Computed values

HSE06+D3 gives K3DyAs2S8 (space group C2/c) (remark: 4f levels left out) a calculated lowest direct bandgap of 2.89 eV. DFT (r2SCAN) gives BaAlF6 (space group R-3m) a reflectance (λ = 550 nm) of 1 %. DFT (r2SCAN) predicts that Fe2RuIr6 (space group P-1) has an electronic density of states at the Fermi level N(E_F) of 0.96 per eV per atom. DFT (r2SCAN) predicts that Ba2PtAu3In4 (space group P-4m2) has a calculated band gap E_g of 0.00 eV.